Calculated properties

LDA gives triclinic CsK₃H₄O₄ (P1, #1) (remark: doubtful) a reciprocal of the direction-averaged inverse hole effective mass of 2.679 mₑ.